DFT results

Calculations on V3B2 (P4/mbm, #127) with r²SCAN yield a unit-cell volume of 97.73 Å³ and a number of atoms in the cell of 10. With r²SCAN, we obtain for Y5MgGa4 (P4/mmm, #123) a unit-cell volume of 235.9 Å³ and a number of formula units Z of 1. With PBEsol, we obtain for EuPtAlGe2 (Imm2, #44) a unit-cell volume of 193.7 Å³ and a number of atoms in the cell of 10. Calculations on Y2BiO2 (I4/mmm, #139) with CHGNet 0.3.0 (machine-learned potential) yield a unit-cell volume (10 atoms) of 204.0 Å³ and a volume per atom of 20.40 Å³. With r2SCAN+rVV10, we obtain for TaNbMo (P3m1) a unit-cell volume of 51.22 Å³ and a number of atoms in the cell of 3. With MACE-MPA-0 (machine-learned potential), we obtain for Y6Fe3Cu (P-3) a unit-cell volume (10 atoms) of 230.9 Å³. Calculations on SiB (R3m, #160) with r²SCAN yield a unit-cell volume (hexagonal axes) of 122.0 Å³ and a number of formula units Z of 6. Calculations on Ag2HfBr4Cl2 (C2/m) with rVV10 yield a unit-cell volume of 504.4 Å³ and a number of formula units Z of 2. Calculations on Ti11Mo10Al59 (P2/m) with r²SCAN yield a unit-cell volume (80 atoms) of 1218 Å³ and a volume per atom of 15.22 Å³. With optB88-vdW, we obtain for 1T-HfS2 (P-3m1, #164) a unit-cell volume of 66.88 Å³ and a number of atoms in the cell of 3. With BEEF-vdW, we obtain for Ni3S2 (R32, #155) a unit-cell volume (hexagonal axes, 15 atoms) of 206.8 Å³ and a volume per atom of 13.79 Å³. Calculations on InGa2Al2P5 (I-4m2, #119) with r²SCAN yield a unit-cell volume of 427.2 Å³ and a number of formula units Z of 2. Calculations on PbHgSeS (Pm, #6) with HSE06 yield a unit-cell volume of 228.0 Å³, a number of formula units Z of 2 and a volume per atom of 28.50 Å³. Calculations on Al3PAs2 (I-4m2, #119) with PET-MAD-S 1.6+D3(BJ) (machine-learned potential) yield a unit-cell volume (Z = 2) of 261.3 Å³ and a volume per atom of 21.78 Å³. With LDA, we obtain for AuAlS2 (I-42d) a unit-cell volume of 318.4 Å³, a number of formula units Z of 4 and a volume per atom of 19.90 Å³. With LDA, we obtain for IrP2 (P21/c) a unit-cell volume (12 atoms) of 179.7 Å³. With AM05, we obtain for MgCu2GeTe2Se2 (Fmm2, #42) a unit-cell volume (Z = 4) of 829.4 Å³ and a volume per atom of 25.92 Å³. With PBEsol, we obtain for GaAlBAs3 (Imm2, #44) a unit-cell volume (12 atoms) of 233.5 Å³. Calculations on La4RhSe3 (Cmmm, #65) with r2SCAN+rVV10 yield a unit-cell volume (Z = 2) of 449.4 Å³. Calculations on Ag2O (P42/mnm) with PBEsol yield a unit-cell volume (Z = 2) of 91.30 Å³. Calculations on TiNi3Al8 (C222, #21) with PBEsol yield a unit-cell volume (Z = 2) of 357.3 Å³ and a volume per atom of 14.89 Å³. Calculations on ZnSc2O4 (Fd-3m, #227) with r2SCAN+D3(BJ) yield a unit-cell volume (Z = 8) of 658.1 Å³. Calculations on K5Na24 (I-43m, #217) with r²SCAN yield a unit-cell volume of 2528 Å³ and a number of atoms in the cell of 58. With PET-MAD-S 1.6 (machine-learned potential), we obtain for Ba2LaNbO6 (C2/m, #12) a unit-cell volume of 323.2 Å³ and a number of formula units Z of 2. With PET-OMat-S (machine-learned potential), we obtain for CaSn (Cmcm, #63) a unit-cell volume (Z = 4) of 246.4 Å³. Calculations on MgZrIrCo (P4/nmm, #129) with MACE-MPA-0 (machine-learned potential) yield a unit-cell volume of 129.9 Å³, a number of atoms in the cell of 8 and a volume per atom of 16.24 Å³. With rev-vdW-DF2, we obtain for AlPN2 (Pmma, #51) a unit-cell volume of 93.67 Å³ and a number of atoms in the cell of 8. With r2SCAN+U, we obtain for Cs2PuCl5 (Pnma, #62) a unit-cell volume of 1146 Å³ and a number of atoms in the cell of 32. With PBE, we obtain for AlBAs2 (R3m) a unit-cell volume (hexagonal axes) of 224.4 Å³ and a number of formula units Z of 3. With LDA, we obtain for PtCu6Al (R-3m, #166) a unit-cell volume (hexagonal axes) of 284.7 Å³ and a number of formula units Z of 3. With MACE-MPA-0 (machine-learned potential), we obtain for BaSr5ZrO8 (Immm, #71) a unit-cell volume of 554.4 Å³, a number of atoms in the cell of 30 and a volume per atom of 18.48 Å³. Calculations on RuRhAl2 (Fm-3m, #225) with PBE yield a unit-cell volume (Z = 4) of 215.5 Å³.